HSE06+SOC gives the Ge–GaAsP (62.5% P) heterointerface grown on GaAs(110) (remark: this method failed a lab check: barrier for electrons) a conduction band lineup (GaAs₀.₃₇₅P₀.₆₂₅ measured from Ge) of 0.223 eV.

a dielectric-dependent hybrid+SOC gives Ba0.5Sr0.5HfO3/PbSnO3 on PrScO3(001) (remark: this method failed a lab check: barrier for electrons) a conduction band lineup (PbSnO₃ measured from Ba₀.₅Sr₀.₅HfO₃) of -2.010 eV.

a dielectric-dependent hybrid+SOC predicts that BaSnO3/La0.5Bi0.5ScO3 on BaSnO3(001) (remark: this method failed a lab check: barrier for electrons) has a conduction band lineup (La₀.₅Bi₀.₅ScO₃ measured from BaSnO₃) of 2.246 eV.

HSE06+SOC predicts that the InGaSb (18.75% In)–In₀.₀₆₂₅Al₀.₅Ga₀.₄₃₇₅Sb heterointerface grown on GaSb(001) has a conduction band lineup (In₀.₀₆₂₅Al₀.₅Ga₀.₄₃₇₅Sb measured from In₀.₁₈₇₅Ga₀.₈₁₂₅Sb) of 0.478 eV, a valence band lineup (In₀.₁₈₇₅Ga₀.₈₁₂₅Sb measured from In₀.₀₆₂₅Al₀.₅Ga₀.₄₃₇₅Sb) of 0.256 eV, a computed energy gap of In₀.₁₈₇₅Ga₀.₈₁₂₅Sb of 0.425 eV and a computed energy gap of In₀.₀₆₂₅Al₀.₅Ga₀.₄₃₇₅Sb of 1.16 eV.

HSE06+SOC gives the SiGe (84.375% Ge)–SiGe (59.375% Ge) heterointerface grown on Ge(001) a conduction band lineup (Si₀.₄₀₆₂₅Ge₀.₅₉₃₇₅ measured from Si₀.₁₅₆₂₅Ge₀.₈₄₃₇₅) of -0.272 eV, a valence band lineup (Si₀.₁₅₆₂₅Ge₀.₈₄₃₇₅ measured from Si₀.₄₀₆₂₅Ge₀.₅₉₃₇₅) of 0.138 eV, a computed energy gap of Si₀.₁₅₆₂₅Ge₀.₈₄₃₇₅ of 0.844 eV and a computed energy gap of Si₀.₄₀₆₂₅Ge₀.₅₉₃₇₅ of 0.710 eV.

HSE06+SOC gives the ZnCdSe (12.5% Zn)–ZnCdSe (50% Zn) heterointerface grown on InP(001) a conduction band lineup (Zn₀.₅Cd₀.₅Se measured from Zn₀.₁₂₅Cd₀.₈₇₅Se) of 0.272 eV, a valence band lineup (Zn₀.₁₂₅Cd₀.₈₇₅Se measured from Zn₀.₅Cd₀.₅Se) of 0.077 eV, a computed energy gap of Zn₀.₁₂₅Cd₀.₈₇₅Se of 1.401 eV and a computed energy gap of Zn₀.₅Cd₀.₅Se of 1.751 eV.

HSE06+SOC gives the GaAsP (50% P)–AlGaP (18.75% Al) heterointerface grown on GaP(001) a conduction band lineup (Al₀.₁₈₇₅Ga₀.₈₁₂₅P measured from GaAs₀.₅P₀.₅) of -0.087 eV, a valence band lineup (GaAs₀.₅P₀.₅ measured from Al₀.₁₈₇₅Ga₀.₈₁₂₅P) of 0.504 eV, a computed energy gap of GaAs₀.₅P₀.₅ of 1.816 eV and a computed energy gap of Al₀.₁₈₇₅Ga₀.₈₁₂₅P of 2.233 eV.

HSE06+SOC predicts that In0.125Al0.875As0.8125P0.1875/AlAs0.9375P0.0625 on GaAs(001) has a conduction band lineup (AlAs₀.₉₃₇₅P₀.₀₆₂₅ measured from In₀.₁₂₅Al₀.₈₇₅As₀.₈₁₂₅P₀.₁₈₇₅) of -0.0145 eV, a valence band lineup (In₀.₁₂₅Al₀.₈₇₅As₀.₈₁₂₅P₀.₁₈₇₅ measured from AlAs₀.₉₃₇₅P₀.₀₆₂₅) of 0.0756 eV, a computed energy gap of In₀.₁₂₅Al₀.₈₇₅As₀.₈₁₂₅P₀.₁₈₇₅ of 1.93 eV and a computed energy gap of AlAs₀.₉₃₇₅P₀.₀₆₂₅ of 1.99 eV.

HSE06+SOC gives the AlAsSb (43.75% Sb)–InGaAs (50% In) heterointerface grown on InP(001) a conduction band lineup (In₀.₅Ga₀.₅As measured from AlAs₀.₅₆₂₅Sb₀.₄₃₇₅) of -0.798 eV, a computed energy gap of AlAs₀.₅₆₂₅Sb₀.₄₃₇₅ of 1.553 eV and a computed energy gap of In₀.₅Ga₀.₅As of 0.652 eV.

HSE06+SOC predicts that the InAs–In₀.₆₂₅Ga₀.₃₇₅As₀.₅Sb₀.₅ heterointerface grown on InAs(110) has a conduction band lineup (In₀.₆₂₅Ga₀.₃₇₅As₀.₅Sb₀.₅ measured from InAs) of 0.387 eV, a valence band lineup (InAs measured from In₀.₆₂₅Ga₀.₃₇₅As₀.₅Sb₀.₅) of -0.411 eV, a computed energy gap of InAs of 0.300 eV and a computed energy gap of In₀.₆₂₅Ga₀.₃₇₅As₀.₅Sb₀.₅ of 0.276 eV.

a dielectric-dependent hybrid+SOC predicts that the LaGaO₃–SrHf₀.₂₅Ge₀.₇₅O₃ heterointerface grown on LaAlO₃(001) (remark: this method failed a lab check: barrier for electrons) has a conduction band lineup (SrHf₀.₂₅Ge₀.₇₅O₃ measured from LaGaO₃) of -0.707 eV.

HSE06+SOC gives the AlGaAs (18.75% Al)–In₀.₄₃₇₅Ga₀.₅₆₂₅As₀.₅P₀.₅ heterointerface grown on GaAs(001) a conduction band lineup (In₀.₄₃₇₅Ga₀.₅₆₂₅As₀.₅P₀.₅ measured from Al₀.₁₈₇₅Ga₀.₈₁₂₅As) of -0.206 eV, a valence band lineup (Al₀.₁₈₇₅Ga₀.₈₁₂₅As measured from In₀.₄₃₇₅Ga₀.₅₆₂₅As₀.₅P₀.₅) of 0.024 eV, a computed energy gap of Al₀.₁₈₇₅Ga₀.₈₁₂₅As of 1.534 eV and a computed energy gap of In₀.₄₃₇₅Ga₀.₅₆₂₅As₀.₅P₀.₅ of 1.352 eV.